CrMnTeO<sub>6</sub> (space group P2<sub>1</sub>2<sub>1</sub>2, orthorhombic)
functional: r2SCAN+U+rVV10
interlayer slip barrier per unit area: 19.44 meV Å⁻²
barrier height for layer gliding (at the higher-barrier gap where there are two): 19.44 meV Å⁻²

beta-PbO (space group Pbcm)
functional: r2SCAN+rVV10
interlayer slip barrier per unit area: 5.25 meV Å⁻²
barrier height for layer gliding (at the higher-barrier gap where there are two): 5.25 meV Å⁻²

CrCuAs<sub>2</sub>S<sub>6</sub> (space group C2, monoclinic)
functional: r2SCAN+rVV10
interlayer slip barrier per unit area: 1.69 meV Å⁻²
barrier height for layer gliding (at the higher-barrier gap where there are two): 1.69 meV Å⁻²

GeNbSe6 (space group P-1)
functional: r2SCAN+rVV10
interlayer slip barrier per unit area: 4.62 meV Å⁻²
barrier height for layer gliding (at the higher-barrier gap where there are two): 4.62 meV Å⁻²

ZrSe<sub>3</sub> (space group P2<sub>1</sub>/m, monoclinic)
functional: r2SCAN+rVV10
interlayer slip barrier per unit area: 2.48 meV Å⁻²
barrier height for layer gliding (at the higher-barrier gap where there are two): 2.48 meV Å⁻²

IrBa (space group R-3m, rhombohedral)
functional: r2SCAN+rVV10
interlayer slip barrier per unit area: 0.11 meV Å⁻²
barrier height for layer gliding (at the higher-barrier gap where there are two): 0.11 meV Å⁻²

Ga<sub>2</sub>CuSi<sub>4</sub>O<sub>12</sub> (space group C2, monoclinic)
functional: r2SCAN+U+rVV10
interlayer slip barrier per unit area: 3.74 meV Å⁻²
barrier height for layer gliding (at the higher-barrier gap where there are two): 3.74 meV Å⁻²

Pb<sub>2</sub>CaO<sub>2</sub>Br<sub>2</sub> (space group C2/m, monoclinic)
functional: r2SCAN+rVV10
interlayer slip barrier per unit area: 7.25 meV Å⁻²
barrier height for layer gliding (at the higher-barrier gap where there are two): 7.25 meV Å⁻²

H<sub>6</sub>Si<sub>2</sub>C<sub>2</sub>O<sub>3</sub> (space group P321, trigonal)
functional: r2SCAN+rVV10
interlayer slip barrier per unit area: 0.30 meV Å⁻²
barrier height for layer gliding (at the higher-barrier gap where there are two): 0.30 meV Å⁻²

Sr<sub>2</sub>Te (space group R-3m, rhombohedral)
functional: vdW-DF3-opt2
interlayer slip barrier per unit area: 3.31 meV Å⁻²
barrier height for layer gliding (at the higher-barrier gap where there are two): 3.31 meV Å⁻²

SbTeSe<sub>4</sub> (space group P2/m, monoclinic)
functional: r2SCAN+D4
interlayer slip barrier per unit area: 1.34 meV Å⁻²
barrier height for layer gliding (at the higher-barrier gap where there are two): 1.34 meV Å⁻²